DFT results

rev-vdW-DF2 gives GaAlNAs (P3m1) a cell volume V of 68.52 Å³ and a number of atoms in the cell of 4.
MACE-MPA-0 (machine-learned potential) predicts that Li2TaNbO6 (P1) has a cell volume of 128.5 Å³ and a number of formula units Z of 1.
r2SCAN gives CeRh2GeSi (I4mm, no. 107) a volume of the conventional unit cell of 175.4 Å³ and a number of formula units Z of 2.
r2SCAN predicts that CoGaGe (P4/nmm, no. 129) has a unit cell volume of 85.16 Å³, a number of atoms in the cell of 6 and a volume per atom of 14.19 Å³.